Simulation summary

Formula; Symmetry; Theory; Result
ZrW2; Fd-3m; PBEsol; "electronic DOS in a window of about ±0.2 eV centered on the Fermi energy 0.465 states/eV per atom; Drude ħω_p (rms average over x, y and z) 4.677 eV; (ρλ)_avg over directions 14.50 10⁻¹⁶ Ω m²"
Cl4O7; No. 1; r2SCAN+D4; "volumetric mass density 2.14 g/cm3; signed distance to the hull of all other phases (positive above) 233 meV atom⁻¹"
Y2CoGa8; P4/mmm; r2SCAN; "volumetric mass density 6.77 g/cm3; signed distance to the hull of all other phases (positive above) 20 meV atom⁻¹; cohesion energy 3.72 eV atom⁻¹; DOS at the Fermi level 0.33 per eV per atom"
YCu2As2; No. 129; r2SCAN; "volumetric mass density 6.97 g/cm3; signed distance to the hull of all other phases (positive above) 171 meV atom⁻¹; cohesion energy 4.11 eV atom⁻¹; DOS at the Fermi level 0.18 per eV per atom"